Within r²SCAN+rVV10, BiSbF8 (No. 11) (remark: without LO-TO splitting) is found to have a highest phonon wavenumber at q = 0 (without LO–TO splitting) of 688 cm-1.

Within r²SCAN+rVV10, Sb3AsSe6(10-1) surface (No. 11) (terminated by Se over Sb) is found to have a mean tensile surface stress (τ11 + τ22)/2 of 0.1 N/m.